{"compound": "GdTiO3", "space_group": "Pnma", "method": "HSE06", "sizes of the largest moments within atomic spheres (Gd) [μB]": 6.86, "sizes of the largest moments within atomic spheres (Ti) [μB]": 0.67}
{"compound": "Ti2Mn6Ca7SrO24", "space_group": "Amm2, no. 38", "method": "HSE06", "sizes of the largest moments within atomic spheres (Mn) [μB]": 2.56}
{"compound": "NaLiFePO4F", "space_group": "Pnma, no. 62", "method": "HSE06", "sizes of the largest moments within atomic spheres (Fe) [μB]": 3.47}
{"compound": "Ta3MnBa4O12", "space_group": "Im-3m, no. 229", "method": "HSE06", "sizes of the largest moments within atomic spheres (Mn) [μB]": 4.22, "sizes of the largest moments within atomic spheres (Ta) [μB]": 0.10}
{"compound": "Ba2Mn(BO3)2", "space_group": "C2/m", "method": "HSE06", "sizes of the largest moments within atomic spheres (Mn) [μB]": 4.28}
{"compound": "Fe2Te3O9", "space_group": "Pnma, no. 62", "method": "HSE06", "sizes of the largest moments within atomic spheres (Fe) [μB]": 3.97, "sizes of the largest moments within atomic spheres (O) [μB]": 0.12, "lab value": "Fe2Te3O9 (phase not stated): ordered moment 4.6 μB (for Fe, helical structure, plane normal along c, neutron diffraction)"}
{"compound": "PtNb2Se6", "space_group": "C2/m, no. 12", "method": "HSE06", "sizes of the largest moments within atomic spheres (Nb) [μB]": 0.56}
{"compound": "WCl3", "space_group": "P1, no. 1", "method": "HSE06", "remark": "In HSE06's run a moment on W fell from 1.29 to 0.24 μB. In many like cases that we examined, a state that kept its moment lay lower in HSE06, so this gap may be a higher state's, and far off", "sizes of the largest moments within atomic spheres (W) [μB]": 0.81}